DFT results

r2SCAN meta-GGA run on BaSrPdAl in R3m, no. 160 finished: resistivity at 300 K = 71.5 μΩ cm
r2SCAN meta-GGA run on LaPd2Al3 in P6/mmm, no. 191 finished: resistivity at 300 K = 16.0 μΩ cm